Computed values

Q: What does r2SCAN+rVV10 give for NaFe₄S₄ [Cmmm]?
A: The unit-cell volume (18 atoms) is 350.8 Å³ and the volume per atom is 19.49 Å³.

Q: What does r2SCAN+U give for Li₃Ni₁₀Mn₂O₁₆ [P222₁]?
A: The conventional cell volume is 566.7 Å³ and the number of atoms in the cell is 62.

Task: estimate the B3LYP result for BiCuOSe [P4/nmm].
Answer: conventional cell volume 146.6 Å³, number of atoms in the cell 8 and volume per atom 18.33 Å³

Task: estimate the r2SCAN+rVV10 result for Pd₃S [Cmcm].
Answer: unit cell volume 247.4 Å³, number of atoms in the cell 16 and volume per atom 15.46 Å³

Task: estimate the DFT (r2SCAN) result for TiW2NbC2 [Pm].
Answer: volume of the unit cell 77.20 Å³, number of formula units Z 1 and volume per atom 12.87 Å³

Q: What does DFT (r2SCAN) give for Ta₂V₂CrRh [Pm]?
A: The cell volume is 87.70 Å³ and the number of atoms in the cell is 6.

Q: What does SOGGA give for Sc₄AgHg₂In [R-3m]?
A: The cell volume V (hexagonal axes, 24 atoms) is 494.2 Å³ and the volume per atom is 20.59 Å³.

Task: estimate the r2SCAN+D4 result for BeMgZn₂S₄ [P-42m].
Answer: conventional cell volume (8 atoms) 149.6 Å³

Task: estimate the rVV10 result for BiGeSbSe₄ [R3m].
Answer: volume of the conventional unit cell (hexagonal axes, 21 atoms) 584.6 Å³

Q: What does LAK give for HgZnSSe [P3m1]?
A: The cell volume V is 101.7 Å³, the number of atoms in the cell is 4 and the volume per atom is 25.44 Å³.

Task: estimate the r2SCAN+U+rVV10 result for CrRuBr₆ [R3].
Answer: cell volume V (hexagonal axes) 633.6 Å³ and number of formula units Z 3

Task: estimate the MACE-MPA-0 (machine-learned potential) result for rhombohedral NaNbO₃ [R3c].
Answer: unit-cell volume (hexagonal axes, 30 atoms) 378.1 Å³

Task: estimate the DFT (r2SCAN) result for TiRu₄Al₃ [P4/mmm].
Answer: unit-cell volume (8 atoms) 108.5 Å³

Q: What does r2SCAN+rVV10 give for SnMo₃SiN₅ [P-3]?
A: The unit cell volume (60 atoms) is 786.6 Å³.

Task: estimate the r2SCAN+rVV10 result for Mg₂Zn₄SSe₅ [P3m1].
Answer: unit cell volume 276.6 Å³, number of atoms in the cell 12 and volume per atom 23.05 Å³

Task: estimate the DFT (r2SCAN) result for Li₅(B₂H₇)₂(BH₄)₃ [P2₁/c].
Answer: volume of the conventional unit cell (Z = 4) 1248 Å³ and volume per atom 8.210 Å³